Computed values

La4P2Cl3 (space group P-3m1) was studied in r2SCAN+rVV10, where its PDOS(EF) of lanthanum 5d orbitals per eV per atom of La equals 0.74, its PDOS(EF) of lanthanum 4f orbitals per eV per atom of La equals 0.12, its PDOS(EF) of phosphorus 3p orbitals per eV per atom of P equals 0.053 and its PDOS(EF) of chlorine 3p orbitals per eV per atom of Cl equals 0.040.
MoRuSi (space group No. 107) was studied in PET-OMat-S (machine-learned potential), where its bulk elastic modulus equals 242 GPa.
NaIn2I3 (space group No. 71) (-4.5% biaxial strain in (010), no Poisson relaxation) was studied in SCAN+rVV10, where its strain energy equals 28.35 meV atom⁻¹ and its average of the two in-plane principal stresses (tension taken as positive) equals -3.054 GPa.
Within r2SCAN, CeAcB12 (space group P4/mmm) is found to have a PDOS(EF) of cerium 5d orbitals per eV per atom of Ce of 0.29, a PDOS(EF) of cerium 4f orbitals per eV per atom of Ce of 1.02, a PDOS(EF) of actinium 6d orbitals per eV per atom of Ac of 0.21, a PDOS(EF) of actinium 5f orbitals per eV per atom of Ac of 0.098 and a PDOS(EF) of boron 2p orbitals per eV per atom of B of 0.064.
Within r2SCAN with HSE06 band edges, a Li_i center in β-K2CO3 (space group No. 15) (remark: further charges may be stable) is found to have a zero-phonon line for hole capture in charge state 0 of 4.98 eV, a dFC (hole capture, initial charge state 0) of 3.08 eV, a PL peak position for radiative hole capture by the 0 charge state of 1.90 eV and a PL band width W(300 K) for hole capture by the 0 state of 1.24 eV.
Within r2SCAN+U, low-temperature 2H-BaMnO3 (absolute temperature 600 K) is found to have a median free path of the heat carriers of 11 nm, a median speed of heat-carrying phonons of 6.7 km/s and a median τ of heat-carrying phonons of 1.6 ps.
Within PET-MAD-S 1.6+D3(BJ) (machine-learned potential), ordered BaSe0.75Te0.25 (space group No. 139) (+1% [110] uniaxial strain) is found to have an atomic volume of 37.8 Å³ per atom.
Within r2SCAN with HSE06 band edges, a V_Rh center in RhSnS (space group No. 14) (at the allowed chemical potentials that minimize its formation energy) (remark: further charges may be stable) is found to have a formation energy (charge +1, Fermi level at VBM) of 2.20 eV and a formation energy (charge 0, Fermi level at VBM) of 2.46 eV.
Within r2SCAN+D3(BJ), C14H18Au2Cl4N2 (space group C2/m) (+0.75% biaxial strain in the (001) plane) (remark: doubtful) is found to have a hole effective mass mh* harmonically averaged over directions of 1.529 m0.
a-Ge–Te–Se (48 at.% Ge, 29 at.% Te and 23 at.% Se) was studied in r2SCAN+rVV10 (remark: a learned potential made the glass), where its dens. equals 5.23 g/cm3.
ScNb4Cu (space group No. 123) was studied in HSE06, where its electronic DOS in a window of about ±0.2 eV centered on the Fermi energy equals 0.808 states/eV per atom.
Within r2SCAN, TiMnNi2Pt2Al2 (space group No. 115) is found to have a color coordinate L* of 76, a CIELAB a* of -4, a b* value of 2 and a C* of 5.
Within r2SCAN+rVV10, BaLaPd2Sb2 (space group P-3m1) is found to have an abs(CQ) for La of 4.51 MHz, a highest nuclear quadrupole resonance frequency of lanthanum of 0.966 MHz, an EFG Vzz (Pd) of 8.50 ×10²¹ V/m², an asymmetry parameter of the electric field gradient at Pd of 0.00, an abs(CQ) for Pd of 136 MHz and a highest nuclear quadrupole resonance frequency of palladium of 40.7 MHz.
WZnAl2 (space group No. 119) was studied in r2SCAN, where its atomic volume equals 14.5 Å³ per atom.
BaPdF5 (space group No. 15) was studied in r2SCAN, where its energy above the ground-state hull equals 15 meV atom⁻¹, its atomization energy per atom equals 4.19 eV per atom and its mass per unit volume equals 5.45 g/cm3.
Within TASK, LiCdInSe3 (space group Cm) (+3% biaxial strain in the (010) plane) is found to have an electron effective mass m* of 0.26 m0.